| Crystal | Space group | Functional | B/G ratio | Longitudinal elastic wave velocity (v_l) [km/s] | Transverse elastic wave velocity v_t [km/s] | Average sound speed v_avg [km/s] | θ_Debye [K] | Minimum phonon thermal conductivity [W/m-K] |
|---|---|---|---|---|---|---|---|---|
| Ag3BO3 | #167 | DFT (r2SCAN) | 6.95 | 3.76 | 1.31 | 1.49 | 185 | 0.62 |